{"formula": "La8Sn2Si", "sg": "C2/m", "xc": "r2SCAN", "volume of the unit cell (22 atoms) [Å³]": 707.7}
{"formula": "GaInBN₃", "sg": "P3m1", "xc": "PBEsol", "volume of the unit cell (6 atoms) [Å³]": 64.67}
{"formula": "GaAl", "sg": "P4/mmm", "xc": "MACE-MPA-0 (machine-learned potential)", "cell volume [Å³]": 34.48, "number of formula units Z": 1}
{"formula": "W₂BiEuO₉", "sg": "Pnma", "xc": "HSE06+D3", "conventional cell volume (Z = 4) [Å³]": 714.0}
{"formula": "AlInN₂", "sg": "P3m1", "xc": "r2SCAN", "unit cell volume (4 atoms) [Å³]": 51.69}
{"formula": "ZrSSe", "sg": "P3̄m1", "xc": "optB88-vdW", "unit cell volume (6 atoms) [Å³]": 147.7}
{"formula": "In₂AgNi", "sg": "Imm2", "xc": "PBEsol", "unit cell volume [Å³]": 146.1, "number of atoms in the cell": 8}
{"formula": "calcium nitride chloride", "sg": "R3̄m", "xc": "PBEsol", "unit cell volume (hexagonal axes) [Å³]": 222.3, "number of formula units Z": 3}
{"formula": "GaScN₂", "sg": "P3m1", "xc": "PBEsol", "volume of the unit cell [Å³]": 101.9, "number of formula units Z": 2, "volume per atom [Å³]": 12.74}
{"formula": "AgAlSe2", "sg": "P3m1", "xc": "PBE0", "unit cell volume (Z = 1) [Å³]": 85.68}
{"formula": "Sr3SSe2", "sg": "P-3m1", "xc": "HSE06", "conventional cell volume (Z = 1) [Å³]": 178.0, "volume per atom [Å³]": 29.67}
{"formula": "SrGaGe", "sg": "P63/mmc", "xc": "r2SCAN", "unit-cell volume (12 atoms) [Å³]": 298.7, "volume per atom [Å³]": 24.89}
{"formula": "Ni₄Ca₃B₄N₃", "sg": "I4/mmm", "xc": "r2SCAN", "conventional cell volume [Å³]": 311.4, "number of atoms in the cell": 28}
{"formula": "TiZr₄S₅", "sg": "C2/m", "xc": "mBEEF", "unit-cell volume [Å³]": 381.1, "number of formula units Z": 2}
{"formula": "GaFe₂Sc", "sg": "Fm3̄m", "xc": "PBE", "cell volume V [Å³]": 220.3, "number of formula units Z": 4}
{"formula": "Mo₅B₂Si T2 phase", "xc": "PET-OMAD-S (machine-learned potential)", "volume of the unit cell [Å³]": 396.6, "number of atoms in the cell": 32, "volume per atom [Å³]": 12.39}